First-principles data

At the r²SCAN+rVV10 level, C$_{11}$H$_{21}$O$_2$P (P$\bar{1}$, triclinic) shows a phosphorus electric field gradient (V$_{zz}$) of -1.33 ×10²¹ V/m² and a η$_Q$(P) of 0.18. According to r²SCAN, Sc2NpPuO8 (Cmmm) has an effective density of states at the valence band edge at 300 K of 4.6e+20 per cm³, a VB1–VB2 splitting in the spin channel of the VBM of 0.24 eV and a separation of the valence-band edges of the two spin channels of 1.28 eV.